DFT results

| Crystal | Symmetry | Method | Result |
|---|---|---|---|
| Ca2ZnIn | Fm-3m | DFT (r2SCAN) | elastic stiffness C11 49.9 GPa; elastic stiffness C12 31.6 GPa; elastic stiffness C44 38.6 GPa |
| MnPt5P | P4/mmm | DFT (r2SCAN) | elastic stiffness C11 317 GPa; elastic stiffness C12 217 GPa; elastic stiffness C13 162 GPa; elastic stiffness C33 335 GPa; elastic stiffness C44 66.3 GPa; elastic stiffness C66 136 GPa |
| Ti4AgIn | Cmmm, #65 | DFT (r2SCAN) | elastic stiffness C44 72.9 GPa; elastic stiffness C55 93.1 GPa; elastic stiffness C66 73.4 GPa |
| CaY4Pd5 | P4/mmm, #123 | DFT (r2SCAN) | elastic stiffness C11 133 GPa; elastic stiffness C12 59.8 GPa; elastic stiffness C13 56.8 GPa; elastic stiffness C33 133 GPa; elastic stiffness C44 27.8 GPa; elastic stiffness C66 30.9 GPa |
| Ca2ScPt2 | C2/c, #15 | DFT (r2SCAN) | elastic stiffness C46 1.3 GPa |
| Dy2Cr2C3 | C2/m, #12 | DFT (r2SCAN) | elastic stiffness C11 257 GPa; elastic stiffness C12 96.2 GPa; elastic stiffness C13 105 GPa; elastic stiffness C22 258 GPa; elastic stiffness C23 106 GPa; elastic stiffness C33 290 GPa |
| Ni2CoV3(PO4)6 | P1, #1 | r²SCAN+U | elastic stiffness C11 206 GPa; elastic stiffness C12 109 GPa; elastic stiffness C13 106 GPa; elastic stiffness C22 223 GPa; elastic stiffness C23 112 GPa; elastic stiffness C33 235 GPa |
| La4Pd12Ag | Im-3m, #229 | DFT (r2SCAN) | elastic stiffness C11 153 GPa; elastic stiffness C12 98.4 GPa; elastic stiffness C44 24.0 GPa |
| Li2Pt(OH)6 | P-3, #147 | r²SCAN+rVV10 | elastic stiffness C15 3.8 GPa |
| Cs3In2Br9 | P63/mmc | r²SCAN+rVV10 | elastic stiffness C11 29.7 GPa; elastic stiffness C12 10.9 GPa; elastic stiffness C13 6.9 GPa; elastic stiffness C33 29.9 GPa; elastic stiffness C44 5.6 GPa |
| La3Pd2Sn3 | Cmcm, #63 | DFT (r2SCAN) | elastic stiffness C44 34.1 GPa; elastic stiffness C55 40.1 GPa; elastic stiffness C66 35.7 GPa |
| Mg2MnB6 | Pbam, #55 | DFT (r2SCAN) | elastic stiffness C11 497 GPa; elastic stiffness C12 84.6 GPa; elastic stiffness C13 40.6 GPa; elastic stiffness C22 482 GPa; elastic stiffness C23 34.9 GPa; elastic stiffness C33 337 GPa |